Compound, Space group, System, Theory, Remark, Result
Cs6H4ClF, C2/m, -, HSE06 hybrid DFT, -, theoretical electronic band gap 3.79 eV
1L Bi2Se3/Au(110) interface, -, -, r2SCAN+rVV10, -, unrelaxed separation energy per unit area 0.803 J/m2; sheet-to-surface distance 2.348 Å; WF of the contact 5.016 eV; change in vacuum level upon adsorption of the 2D material -0.338 eV
orthorhombic perovskite NiNaF3, -, -, r2SCAN+U, -, per-axis rms displacement of Na atoms from equilibrium at 298 K 0.119 Å; per-axis rms displacement of Ni atoms from equilibrium at 298 K 0.075 Å; per-axis rms displacement of F atoms from equilibrium at 298 K 0.105 Å
C15H11AsOS2, Cc, -, r2SCAN+rVV10, -, mean atoms-in-molecules (AIM) basin volume for C 11.4 Å^3; mean atoms-in-molecules (AIM) basin volume for H 6.6 Å^3; mean atoms-in-molecules (AIM) basin volume for As 23.3 Å^3; mean atoms-in-molecules (AIM) basin volume for O 13.7 Å^3; mean atoms-in-molecules (AIM) basin volume for S 26.8 Å^3
PtBa3, Cmmm, -, r2SCAN+rVV10, -, cohesion energy 3.68 eV/atom; D_calc 5.03 g cm⁻³
Co3V4Nb2N3, C2/c, -, r2SCAN meta-GGA, -, mean atoms-in-molecules (AIM) basin volume for Nb 13.9 Å^3; mean atoms-in-molecules (AIM) basin volume for V 8.9 Å^3; mean atoms-in-molecules (AIM) basin volume for Co 13.8 Å^3; mean atoms-in-molecules (AIM) basin volume for N 9.6 Å^3
Na2BF5, I41/amd, -, r2SCAN meta-GGA, -, D_calc 2.378 g cm⁻³; average nearest-neighbor distance 1.685 Å; a 5.742 Å; unit cell dimension c 12.86 Å; average distance d_avg from Na to the 6 nearest atoms 2.305 Å
LaTiO2N, I212121, holes, r2SCAN + SOC, -, Seebeck coefficient S at T = 900 K and doping concentration 1e+18 cm⁻³ 722 uV/K; Seebeck coefficient S at T = 900 K and doping concentration 1e+19 cm⁻³ 524 uV/K; Seebeck coefficient S at T = 900 K and doping concentration 1e+20 cm⁻³ 327 uV/K; Seebeck coefficient S at T = 900 K and doping concentration 1e+21 cm⁻³ 137 uV/K
NpEu2SrO6, C2/m, -, r2SCAN+U, -, Eu 5d orbital occupancy per atom 1.0; band center ε_5d − EF of occupied Eu states -3.79 eV; Eu 4f orbital occupancy per atom 6.6; band center ε_4f − EF of occupied Eu states -0.63 eV; Np 6d orbital occupancy per atom 1.6; band center ε_6d − EF of occupied Np states -4.49 eV
VCaRbBr6, P312, -, r2SCAN+U+rVV10, -, net magnetization 0.22 μ_B/atom
Ta2CrMg2O8, P-1, -, r2SCAN+U, -, D_calc 6.62 g cm⁻³; energy above the convex hull of competing phases 63 meV per atom
TiAl3-type Pd3In, I4/mmm, -, r2SCAN meta-GGA, -, phonon energy at 50% accumulation of the 77 K electrical resistivity 13 meV
V3Eu5O7S6, Pmmn, -, r2SCAN meta-GGA, -, real permittivity ε′ at 633 nm 7.4; imaginary part of the dielectric constant at a wavelength of 633 nm 3.5
TiGeMoO6, P-31c, -, r2SCAN+U, -, B/G 2.87; compressional wave velocity 7.91 km s⁻¹; transverse sound velocity 3.86 km s⁻¹; mean sound velocity vm 4.34 km s⁻¹; θD 592 K; minimum lattice thermal conductivity 1.8 W/m-K
VSc3Na4Se8, R-3m, -, r2SCAN shifted to the HSE06 gap, -, theoretical optical absorption onset relative to Eg 0.02 eV; threshold energy for direct absorption of 10 per micrometer 3.05 eV; direct-transition absorption coefficient α(589 nm) 1.6 per μm; ideal PCE at 0.5 μm absorber thickness (direct transitions only) 28.7 %
Y6Se3S2, C2/m, -, r2SCAN meta-GGA, -, average volume per atom 24.1 Å^3/atom
SnPbO3, R3c, -, r2SCAN+rVV10, -, G 68 GPa; Young's modulus E 177 GPa
Bi2AuPdBa, P21/m, -, r2SCAN+rVV10, -, imaginary part of the interband dielectric function at 3 eV 9.9; imaginary part of the interband dielectric function at 5 eV 6.5
TiTe, I41md, on the lattice of HfTe, DFT (PBEsol), -, lowest optical phonon frequency at Γ (imaginary shown as negative) 97.34 cm-1
NbTa3Te8, R-3m, -, HSE06 hybrid DFT, -, theoretical electronic band gap 0.00 eV
monoclinic HfO2, P21/c, Sc on Hf's site next to interstitial Li, HSE06 hybrid DFT, the host may rearrange around Sc_Hf(+1), pairing energy for Fermi level at the host's own trapped hole's level (isolated defects minus complex) 0.14 eV
CuZn2GaS4, I-42m, -, r2SCAN+rVV10, -, net magnetization 0.00 μ_B/atom
Sc4N2Se3, C2/m, -, r2SCAN meta-GGA, -, dNN(Sc–N) 1.99 Å; dNN(Sc–Se) 2.66 Å
NbMnIr2, P4/mmm, -, r2SCAN meta-GGA, -, modulus of the manganese nuclear quadrupole coupling e²Qq/h 6.26 MHz; highest ν_NQR(Mn) 1.88 MHz
BiGaAu4, C2/m, -, r2SCAN meta-GGA, -, average volume per atom 21.3 Å^3/atom
film of cubic SrTl(100) on cubic SrO(100), -, -, r2SCAN+rVV10 with HSE06 band edges, this method failed a lab check: a barrier's change between two metals on one substrate, n-type Schottky barrier 2.04 eV; p-type Schottky barrier 2.73 eV
Sc2Ni2Sn, Cmmm, -, r2SCAN meta-GGA, -, wavelength of the reflectance dip 550 nm; reflectance at the local minimum of the reflection spectrum 47 %
"cubic Si(110) covered by cubic KCl(110), coincidence cell 2", -, -, r2SCAN+rVV10 with HSE06 band edges, -, valence band offset ΔEv (positive if lower in Si) -4.20 eV; conduction band offset ΔEc (positive if lower in Si) 1.28 eV
SnMg2GeP4, I-4, electron self-trapping, r2SCAN meta-GGA, no self-trapped carrier was found, self-trapping energy EST 0.00 eV
CuY4O7, C2/m, -, r2SCAN shifted to the HSE06 gap, -, n(0) 2.04; high-frequency dielectric constant 4.15; real part of the complex refractive index at 589 nm 2.11; birefringence in the long-wavelength limit 0.340; birefringence value (Δn) at λ = 589 nm 0.462; Abbe value 16
WP2/β-Ga2O3(100) interface, -, -, r2SCAN with HSE06 band edges, this method failed its lab check, n-type Schottky barrier 1.59 eV; p-type Schottky barrier 2.60 eV
K5Cl4F, I4/mmm, -, r2SCAN+rVV10 shifted to the HSE06 gap, -, threshold energy for direct absorption of 1 per micrometer 6.44 eV; theoretical optical absorption onset relative to Eg 0.13 eV; threshold energy for direct absorption of 10 per micrometer 7.47 eV; direct-transition absorption coefficient α(589 nm) 0.00 per μm; ideal PCE at 0.5 μm absorber thickness (direct transitions only) 0.0 %